First-principles data

Compound; Symmetry; System; Theory; Remark; Result
calcium tin sulfide (CaSnS2); P21/m, No. 11; -; r2SCAN with spin–orbit coupling; The undoped crystal's own electrons and holes change the coefficient by 10 μV/K or more up to 10¹⁸ per cm³ at 900 K, and the second set's often at heavier doping and lower temperature too. Those values hang on the gap, and on giving electrons and holes the same relaxation time. r2SCAN usually makes a gap too narrow. HSE06 gives these bands a gap of 0.81 eV; "intrinsic conductivity per unit relaxation time (σ/τ) at T = 300 K 1e-05 ×10¹⁸ per Ω m s; intrinsic conductivity per unit relaxation time (σ/τ) at T = 600 K 0.0096 ×10¹⁸ per Ω m s; intrinsic conductivity per unit relaxation time (σ/τ) at T = 900 K 0.11 ×10¹⁸ per Ω m s"
HfV2O7; Pa-3; Lu substituting for Hf, 1 in 4; r2SCAN+D3(BJ)-ATM; -; substitutional energy 2.9 eV
In7Sn4Bi intermetallic; C2/m, No. 12; -; r2SCAN; -; "average Bader charge of In 0.13 e; average Bader charge of Sn -0.16 e; average Bader charge of Bi -0.29 e"
indium gallium selenide (InGaSe2); R3m, No. 160; (10-17) facet; r2SCAN+rVV10; may be polar; surface formation energy 0.6 J m-2
YMgAu4Zn2 intermetallic; R-3m, No. 166; -; r2SCAN; -; density of states at the Fermi level with spin-orbit coupling 0.39 per eV per atom
niobium gallium antimonide (Nb2GaSb3); P-4m2, No. 115; -; r2SCAN; -; maximum ρλ over the transport axes 68.4 ×10⁻¹⁶ Ω m²
Y6SiAs2Te3; C2/m, No. 12; -; r2SCAN+rVV10; -; "R at λ = 450 nm 32 %; R at λ = 550 nm 31 %; R at λ = 633 nm 30 %; R at λ = 650 nm 31 %"
BiSbF8; P21/m, No. 11; -; r2SCAN+rVV10; -; "% change in a per 1% change in cell volume 0.52; percent change in lattice parameter b per 1% change in volume 0.33; per cent change in c-axis length for a unit-cell volume change of 1 per cent 0.17"